DFT results

Ga2BAs2Sb (space group Cm, No. 8)
functional: PET-OMat-S (machine-learned potential)
unit cell volume (Z = 2): 262.2 Å³
volume per atom: 21.85 Å³

NiCoPtSi6 (space group I4mm, No. 107)
functional: DFT-PBE
unit cell volume (18 atoms): 253.1 Å³
volume per atom: 14.06 Å³

RuZnO4 (space group P21/c, No. 14)
functional: DFT (r2SCAN)
unit cell volume: 127.2 Å³
number of atoms in the cell: 12
volume per atom: 10.60 Å³

ZrHf3O8 (space group P-42m, No. 111)
functional: DFT (r2SCAN)
unit cell volume: 132.3 Å³
number of atoms in the cell: 12
volume per atom: 11.03 Å³